Q: What does r2SCAN+rVV10 shifted to the HSE06 gap give for C$_{20}$H$_{12}$N$_{2}$O$_{8}$ [P$\bar{1}$]?
A: The calculated absorption edge offset above E$_{g}$ is 0.00 eV, the photon energy at which the direct absorption coefficient reaches 10 μm⁻¹ is 3.92 eV, the absorption coefficient at 589 nm from direct transitions is 0.00 per μm and the maximum theoretical PV efficiency for a 0.5-micrometer-thick absorber (direct absorption only) is 13.9 %.

Q: What does r2SCAN+U+rVV10 shifted to the HSE06 gap give for molybdenum(IV) oxide (MoO$_{2}$) [R3m]?
A: The calculated absorption edge offset above E$_{g}$ is 1.12 eV, the photon energy at which the direct absorption coefficient reaches 10 μm⁻¹ is 2.54 eV, the absorption coefficient at 589 nm from direct transitions is 0.00 per μm and the maximum theoretical PV efficiency for a 0.5-micrometer-thick absorber (direct absorption only) is 7.1 %.

Q: What does r2SCAN shifted to the HSE06 gap give for Cs$_{2}$Rb$_{3}$UO$_{6}$ [C2/m]?
A: The calculated absorption edge offset above E$_{g}$ is 0.05 eV, the photon energy at which the direct absorption coefficient reaches 10 μm⁻¹ is 0.98 eV, the absorption coefficient at 589 nm from direct transitions is 1.9 per μm and the maximum theoretical PV efficiency for a 0.5-micrometer-thick absorber (direct absorption only) is 19.0 %.

Q: What does r2SCAN+U shifted to the HSE06 gap give for BaGa2UBr8 [P2/m]?
A: The calculated absorption edge offset above E$_{g}$ is 0.18 eV, the photon energy at which the direct absorption coefficient reaches 10 μm⁻¹ is 4.63 eV, the absorption coefficient at 589 nm from direct transitions is 0.00 per μm and the maximum theoretical PV efficiency for a 0.5-micrometer-thick absorber (direct absorption only) is 12.0 %.

Task: estimate the r2SCAN+rVV10 shifted to the HSE06 gap result for Tl$_{2}$Bi$_{2}$SnO$_{6}$ [P$\bar{3}$].
Answer: calculated absorption edge offset above E$_{g}$ 0.89 eV, photon energy at which the direct absorption coefficient reaches 10 μm⁻¹ 3.84 eV, absorption coefficient at 589 nm from direct transitions 0.00 per μm and maximum theoretical PV efficiency for a 0.5-micrometer-thick absorber (direct absorption only) 2.0 %

Q: What does r2SCAN+rVV10 shifted to the HSE06 gap give for Tl2CeNdS4 [P2/m] (remark: 4f levels left out)?
A: The calculated absorption edge offset above E$_{g}$ is 0.35 eV, the photon energy at which the direct absorption coefficient reaches 10 μm⁻¹ is 4.73 eV, the absorption coefficient at 589 nm from direct transitions is 0.00 per μm and the maximum theoretical PV efficiency for a 0.5-micrometer-thick absorber (direct absorption only) is 6.3 %.

Q: What does r2SCAN+rVV10 shifted to the HSE06 gap give for AsTeBr [P3m1]?
A: The calculated absorption edge offset above E$_{g}$ is 0.12 eV, the photon energy at which the direct absorption coefficient reaches 10 μm⁻¹ is 1.91 eV, the absorption coefficient at 589 nm from direct transitions is 15 per μm and the maximum theoretical PV efficiency for a 0.5-micrometer-thick absorber (direct absorption only) is 28.2 %.

Task: estimate the r2SCAN+rVV10 shifted to the HSE06 gap result for Ca8AsP3Br4 [R-3m].
Answer: calculated absorption edge offset above E$_{g}$ 0.34 eV, photon energy at which the direct absorption coefficient reaches 10 μm⁻¹ 2.85 eV, absorption coefficient at 589 nm from direct transitions 0.00 per μm and maximum theoretical PV efficiency for a 0.5-micrometer-thick absorber (direct absorption only) 11.2 %

Task: estimate the r2SCAN shifted to the HSE06 gap result for TcAlGe [I4mm].
Answer: calculated absorption edge offset above E$_{g}$ 0.74 eV, photon energy at which the direct absorption coefficient reaches 10 μm⁻¹ 2.35 eV, absorption coefficient at 589 nm from direct transitions 6.7 per μm and maximum theoretical PV efficiency for a 0.5-micrometer-thick absorber (direct absorption only) 13.7 %

Task: estimate the r2SCAN shifted to the HSE06 gap result for Ca$_{2}$GeP$_{2}$ [P2$_{1}$/c].
Answer: calculated absorption edge offset above E$_{g}$ 0.27 eV, photon energy at which the direct absorption coefficient reaches 10 μm⁻¹ 1.74 eV, absorption coefficient at 589 nm from direct transitions 27 per μm and maximum theoretical PV efficiency for a 0.5-micrometer-thick absorber (direct absorption only) 23.6 %

Q: What does r2SCAN shifted to the HSE06 gap give for AgCuSO4 [I-4]?
A: The calculated absorption edge offset above E$_{g}$ is 1.06 eV, the photon energy at which the direct absorption coefficient reaches 10 μm⁻¹ is 5.25 eV, the absorption coefficient at 589 nm from direct transitions is 0.00 per μm and the maximum theoretical PV efficiency for a 0.5-micrometer-thick absorber (direct absorption only) is 4.0 %.

Task: estimate the r2SCAN shifted to the HSE06 gap result for BiCrPoO$_{6}$ [P$\bar{3}$1c].
Answer: calculated absorption edge offset above E$_{g}$ 0.04 eV, photon energy at which the direct absorption coefficient reaches 10 μm⁻¹ 1.67 eV, absorption coefficient at 589 nm from direct transitions 45 per μm and maximum theoretical PV efficiency for a 0.5-micrometer-thick absorber (direct absorption only) 30.9 %

Q: What does r2SCAN+U shifted to the HSE06 gap give for Li$_{2}$MnV(PO$_{4}$)$_{2}$(OH)$_{2}$ [P$\bar{1}$]?
A: The calculated absorption edge offset above E$_{g}$ is 0.01 eV, the photon energy at which the direct absorption coefficient reaches 10 μm⁻¹ is 2.74 eV, the absorption coefficient at 589 nm from direct transitions is 0.00 per μm and the maximum theoretical PV efficiency for a 0.5-micrometer-thick absorber (direct absorption only) is 5.5 %.

Task: estimate the r2SCAN+rVV10 shifted to the HSE06 gap result for NaPu2Br6 [#146].
Answer: calculated absorption edge offset above E$_{g}$ 0.00 eV, photon energy at which the direct absorption coefficient reaches 10 μm⁻¹ 0.98 eV, absorption coefficient at 589 nm from direct transitions 2.0 per μm and maximum theoretical PV efficiency for a 0.5-micrometer-thick absorber (direct absorption only) 24.0 %

Q: What does r2SCAN+U shifted to the HSE06 gap give for Ti$_{11}$O$_{18}$ [P1]?
A: The calculated absorption edge offset above E$_{g}$ is 0.12 eV, the photon energy at which the direct absorption coefficient reaches 10 μm⁻¹ is 1.77 eV, the absorption coefficient at 589 nm from direct transitions is 26 per μm and the maximum theoretical PV efficiency for a 0.5-micrometer-thick absorber (direct absorption only) is 28.2 %.

Task: estimate the r2SCAN shifted to the HSE06 gap result for AgAs$_{3}$O$_{8}$ [C2/m].
Answer: calculated absorption edge offset above E$_{g}$ 0.35 eV, photon energy at which the direct absorption coefficient reaches 10 μm⁻¹ 5.19 eV, absorption coefficient at 589 nm from direct transitions 0.00 per μm and maximum theoretical PV efficiency for a 0.5-micrometer-thick absorber (direct absorption only) 9.4 %